DFT-PBEsol run on Mg4Sn3 (space group Immm, no. 71) finished: lowest optical phonon frequency at Γ (imaginary shown as negative) = 40.59 1/cm
HSE06+D3 run on GaCl2Br (space group C2/m) finished: lowest optical phonon frequency at Γ (imaginary shown as negative) = 30.60 1/cm